DFT results

Ca4IrCu (C2/c, #15), (001) facet, 8.0 Å slab
functional: DFT (r2SCAN)
surface energy per unit area: 0.7 J/m2

PdInSn (P42/mmc), (112) surface
functional: DFT (r2SCAN)
surface energy per unit area: 0.8 J/m2

Cd4Te3S (P-4m2, #115), (001) facet
functional: r2SCAN+rVV10
surface energy per unit area: 0.5 J/m2

monoclinic barium bismuth oxide (C2/m, #12), (110) facet
functional: DFT (r2SCAN)
surface energy per unit area: 0.5 J/m2

HfZr3O (R-3, #148), (11-26) facet
functional: DFT (r2SCAN)
surface energy per unit area: 1.9 J/m2

Ti13S24 (P-1), (001) surface, ending in S (out of 4 S) over half a plane of Ti, 3 S (out of 4 S), 2 Ti, 4 S, 2 Ti, 4 S and 3 Ti
functional: DFT (r2SCAN)
surface energy per unit area: 0.5 J/m2

CdPbAsP (Cc), (010) surface, 4.3 Å film
functional: WC
remark: doubtful: it includes the strain energy of another functional's geometry
surface energy per unit area: 0.5 J/m2

BaAg2Sn2 (I4/mmm, #139), (103) facet, top layer Ag, then Sn
functional: DFT (r2SCAN)
surface energy per unit area: 0.6 J/m2